DFT results

Ta5Al3 [Cmmm] / r2SCAN / reflectance (450 nm) 51 % / reflectance (550 nm) 55 % / reflectance (633 nm) 56 % / reflectance (650 nm) 56 %
Zn6Ca2Ba [P6/mmm] / r2SCAN / reflectance (450 nm) 64 % / reflectance (550 nm) 69 % / reflectance (633 nm) 75 % / reflectance (650 nm) 76 %
Bi2Pt6P [C2/m] / r2SCAN / reflectance (450 nm) 56 % / reflectance (550 nm) 56 % / reflectance (633 nm) 56 % / reflectance (650 nm) 57 %
LaNi5Ge2 [Immm] / r2SCAN / reflectance (450 nm) 47 % / reflectance (550 nm) 55 % / reflectance (633 nm) 59 % / reflectance (650 nm) 59 %